LaTaO4 in Pbca ((001) biaxial strain, ε = -2.4%) was studied in MS1, where its calculated energy gap equals 3.04 eV.
BaRh(PO4)2 in C2/m (evaluated at temperature T = 300 K) was studied in r2SCAN, where its cubic anharmonicity of the forces at classical thermal amplitudes as a percentage of the harmonic term equals 14, its four-phonon percentage of the total scattering rate of heat-carrying phonons equals 21 and its coherence contribution to lattice thermal conductivity in percent equals 9.
A15 Nb3Si in Pm-3n (+0.8% uniaxial strain along [001]) was studied in sX-LDA, where its calculated energy gap equals 0.00 eV. Experiment gives unstrained Nb3Si (A15, Pm-3n) a band gap of 0 eV (a metal, no gap).
Within r2SCAN shifted to the HSE06 gap, Ba2HfO4 in I4/mmm is found to have an absorption threshold for vertical transitions at α = 1 μm⁻¹ of 5.26 eV, a calculated blueshift of the absorption onset from the bandgap of 0.40 eV, an absorption threshold for vertical transitions at α = 10 μm⁻¹ of 6.00 eV, an optical absorption coefficient for vertical transitions at a wavelength of 589 nm of 0.00 per μm and a η_max of an ideal 0.5 μm thick solar cell (direct transitions only) of 0.0 %.